Calculated properties

CsKTl<sub>2</sub>Br<sub>4</sub> [P2/m, No. 10] was studied in r2SCAN+rVV10, where its size of the K NMR quadrupolar coupling C<sub>Q</sub> equals 0.565 MHz and its frequency of the uppermost K NQR line equals 0.323 MHz.
Within r2SCAN+rVV10, Cs4V2O3S4 [Pnma] is found to have an energy above hull (E<sub>hull</sub>) of 0.0 meV per atom, a cohesive energy of 4.50 eV/atom and a volumetric mass density of 3.80 g cm⁻³.
Y<sub>8</sub>Te<sub>4</sub>Se<sub>3</sub>S [R-3m, No. 166] was studied in r2SCAN+rVV10, where its main component V<sub>zz</sub> of the EFG tensor at Se equals -1.76 ×10²¹ V/m², its asymmetry parameter η of the Se EFG tensor equals 0.43, its main component V<sub>zz</sub> of the EFG tensor at S equals -0.36 ×10²¹ V/m², its asymmetry parameter η of the S EFG tensor equals 0.00, its size of the S NMR quadrupolar coupling C<sub>Q</sub> equals 0.601 MHz and its frequency of the uppermost S NQR line equals 0.301 MHz.
RhPt2Zn3 [P4/mmm] was studied in r2SCAN, where its ε<sub>2</sub>^inter(3 eV) equals 10 and its ε<sub>2</sub>^inter(5 eV) equals 6.2.
Within r2SCAN, CeRhAs [Pnma, No. 62] is found to have a B/G of 3.30, a longitudinal wave velocity of 4.12 km/s, a transverse elastic wave velocity v<sub>t</sub> of 1.91 km/s, an average sound speed v<sub>avg</sub> of 2.16 km/s, a Debye temperature of 236 K and an amorphous limit of the lattice thermal conductivity of 0.60 W m-1 K-1.
Ni<sub>5</sub>Pt<sub>6</sub>Ga [Immm, No. 71] was studied in r2SCAN, where its mean Bader effective charge Q<sub>B</sub> of Ni equals 0.42 e, its mean Bader effective charge Q<sub>B</sub> of Pt equals -0.50 e and its mean Bader effective charge Q<sub>B</sub> of Ga equals 0.90 e.
Within r2SCAN, CaNd<sub>2</sub>Ga<sub>2</sub>O<sub>7</sub> [Cmc2<sub>1</sub>, No. 36] is found to have a bulk elastic modulus of 167 GPa.
Within r2SCAN, IrF<sub>3</sub> (iridium trifluoride) [R-3c, No. 167] is found to have an averaged LO-phonon energy E<sub>LO</sub> of 73 meV.
CaCoN [P4<sub>2</sub>/mmc, No. 131] (double counting: following, bands: r2scan, kelvin: 600) was studied in r2SCAN+DMFT at 600 K, where its relative DMFT spectral weight of the magnetic ions at the poorer gap edge (taken as 0 for no gap or a gap set by a wide band) equals 0.00 %.
ScZr<sub>4</sub>Pd<sub>5</sub>Pt<sub>10</sub> [P4/mmm, No. 123] was studied in revTPSS, where its total magnetic moment per atom equals 0.00 μB per atom.
Within r2SCAN, Y<sub>3</sub>CmS<sub>6</sub> [P2<sub>1</sub>/m, No. 11] is found to have a hole effective mass along a direction 2° from [10−1] of 0.36 m_0, a hole mass along the b-axis of 1.6 m_0 and a hole effective mass along a direction 3° from [101] of 2.1 m_0.
A substitutional C dopant in 4H-germanium (Wyckoff position 4e (0, 0, 0.09), at the chemical potential limit most favorable to the defect) was studied in r2SCAN with HSE06 band edges, where its charge-state 0 formation energy (E<sub>F</sub> at the VB maximum) equals 2.39 eV.
A vacant O site in La(CO<sub>3</sub>)F (lanthanum fluorocarbonate) [P-62m, No. 189] (Wyckoff position 3g (0.42, 0, 0.5)) was studied in r2SCAN with HSE06 band edges (remark: The perfect crystal gains by a distortion that a defect or a carrier set off in another calculation, so it is probably unstable at 0 K, and these numbers are for the undistorted form), where its ZPL (e⁻ capture at q = +1) equals 4.07 eV, its relaxation energy E<sub>rel</sub> (electron capture, initial charge +1) equals 1.83 eV, its ⟨ħω⟩ (e⁻ capture, initial q = +1) equals 96 meV, its classical ΔE<sub>b</sub> for nonradiative electron capture at charge +1 equals 0.68 eV, its PL band maximum ħω_max for radiative capture of a CBM electron in charge state +1 equals 2.24 eV and its emission linewidth at 300 K for electron capture by the +1 charge state equals 1.01 eV.
Nb<sub>2</sub>V<sub>3</sub>Ru [R-3m, No. 166] was studied in r2SCAN, where its number of electrons in occupied 4d states per Nb atom equals 4.2, its barycentre of the filled part of the Nb 4d band referenced to the Fermi energy equals -2.14 eV, its number of electrons in occupied 3d states per V atom equals 3.9, its barycentre of the filled part of the V 3d band referenced to the Fermi energy equals -1.87 eV, its number of electrons in occupied 4d states per Ru atom equals 7.2 and its barycentre of the filled part of the Ru 4d band referenced to the Fermi energy equals -3.44 eV.
Within r2SCAN+rVV10, CuIn2Se3S [P1] is found to have a bare Drude plasma energy of 2.49 eV, a lowest principal unscreened plasma frequency of 2.32 eV, a lowest plasmon energy ħω_pl of 1.31 eV, an optical transparency window width ΔE above the plasmon of 0.00 eV, a solar absorptance α<sub>s</sub> (opaque) of 72 % and a T<sub>vis</sub> of a 10 nm film of 84 %.
Within r2SCAN, Sr<sub>3</sub>Au<sub>2</sub>Sn [P4/mmm, No. 123] is found to have a worst-axis resistivity scaling figure of merit ρ<sub>0</sub> × λ of 30.2 ×10⁻¹⁶ Ω m².
KNi(CO<sub>3</sub>)<sub>2</sub> [R-3, No. 148] was studied in r2SCAN+U, where its magnetization equals 0.096 T and its spin polarisation at the Fermi level equals 100 %.
NaTl2PuCl6 [P21/c] was studied in r2SCAN+rVV10, where its magnitude of the Pu spin magnetic moment with spin-orbit coupling equals 4.52 Bohr magnetons.
The (001) surface plane of LaRu<sub>2</sub>Ge<sub>2</sub> [I4/mmm, No. 139] (top layer La, then Ge and, on the other side, top layer Ge, then 2 Ru) was studied in r2SCAN, where its mean surface excess energy per unit area equals 1.28 J m⁻² and its azimuthally averaged mean surface stress (tensile > 0) equals 0.3 N/m.
Fe<sub>2</sub>NiZn [P4mm, No. 99] was studied in r2SCAN, where its site-resolved magnetic moment (Ni) equals 0.47 Bohr magnetons and its site-resolved magnetic moment (Zn) equals -0.05 Bohr magnetons.
Within r2SCAN, Ru2ZrAl [P4/mmm] is found to have a mean Bader effective charge Q<sub>B</sub> of Ru of -1.62 e, a mean Bader effective charge Q<sub>B</sub> of Zr of 1.57 e and a mean Bader effective charge Q<sub>B</sub> of Al of 1.66 e.
NaLiBi<sub>2</sub>Te<sub>2</sub>Se<sub>2</sub> [R-3m, No. 166] was studied in HSE06 with spin-orbit coupling, where its calculated band gap E<sub>g</sub> equals 0.83 eV.
Within r2SCAN, TiSnSe<sub>2</sub> [P6<sub>3</sub>/mmc, No. 194] is found to have a bare Drude plasma energy of 4.04 eV, a lowest principal unscreened plasma frequency of 2.02 eV, a lowest plasmon energy ħω_pl of 6.94 eV, a solar absorptance α<sub>s</sub> (opaque) of 50 %, a T<sub>vis</sub> of a 10 nm film of 37 % and a width of the hyperbolic frequency range of 0.07 eV.
RbNa<sub>3</sub>Li<sub>12</sub>Si<sub>4</sub>O<sub>16</sub> [I4/m, No. 87] was studied in r2SCAN shifted to the HSE06 gap, where its n<sub>⊥c</sub> (λ = 589 nm) equals 1.60 and its index of refraction for c-polarized light (589 nm) equals 1.59.
Se on the As site in ZnAlAsSe [R3m, No. 160] was studied in HSE06, where its ε(0/1+) − E<sub>v</sub> equals 2.40 eV and its donor ionization energy (0/1+) equals 0.02 eV.
La<sub>7</sub>Bi [Fm-3m, No. 225] was studied in r2SCAN, where its average Bader volume of La equals 32.8 Å3 and its average Bader volume of Bi equals 43.7 Å3.
VSn<sub>2</sub>TaO<sub>8</sub> [Immm, No. 71] was studied in PBEsol, where its bulk elastic modulus equals 204 GPa.
SrIr2Zn2 [I4/mmm] was studied in r2SCAN, where its main component V<sub>zz</sub> of the EFG tensor at Sr equals 3.82 ×10²¹ V/m², its asymmetry parameter η of the Sr EFG tensor equals 0.00, its size of the Sr NMR quadrupolar coupling C<sub>Q</sub> equals 28.1 MHz, its frequency of the uppermost Sr NQR line equals 4.69 MHz, its main component V<sub>zz</sub> of the EFG tensor at Zn equals 1.33 ×10²¹ V/m² and its asymmetry parameter η of the Zn EFG tensor equals 0.00.
Within r2SCAN, the (100) surface of MgHfN2 [I41/amd] (ending in MgHfN2 over MgHfN2, from the bulk band edges) is found to have a surface electron affinity (EA) of 3.05 eV.
Within GAM, Ga<sub>2</sub>B<sub>2</sub>N<sub>3</sub>Sb [R3m, No. 160] is found to have an electronic density of states near the Fermi level (within about 0.4 eV) of 0.102 states/eV per atom.
Within r2SCAN, TiTcBe4 intermetallic [#216] is found to have a Ti 3d contribution to N(E<sub>F</sub>) in states per eV per Ti atom of 0.68 and a Tc 4d contribution to N(E<sub>F</sub>) in states per eV per Tc atom of 1.56.
Cs<sub>2</sub>Al<sub>4</sub>SiP<sub>6</sub> [P-4m2, No. 115] was studied in HSE06 with spin-orbit coupling, where its calculated band gap E<sub>g</sub> equals 0.79 eV.